Calculated properties

Zr2Cu2Zn in P4/mbm, no. 127 by DFT-PBEsol -> cell volume V (Z = 2) 164.9 Å³
Ga3Al in Cm, no. 8 by DFT (r2SCAN) -> cell volume V 154.4 Å³, number of formula units Z 2
Li2PdGe in Fm-3m, no. 225 by DFT (r2SCAN) -> cell volume V 213.4 Å³, number of formula units Z 4
VMo2N3 in P-6m2, no. 187 by DFT-PBEsol -> cell volume V 56.49 Å³, number of atoms in the cell 6
Ga2Al2AsP2Sb in Cmm2, no. 35 by DFT (r2SCAN) -> cell volume V (16 atoms) 368.5 Å³
La4Ti3O8S4 in C2 by DFT (r2SCAN) -> cell volume V (76 atoms) 1227 Å³, volume per atom 16.15 Å³
Fr4AuBr3 in Cmmm by MS0 -> cell volume V 821.8 Å³, number of atoms in the cell 16, volume per atom 51.36 Å³
HfTi2S6 in P-31m by optPBE-vdW -> cell volume V (9 atoms) 189.4 Å³, volume per atom 21.05 Å³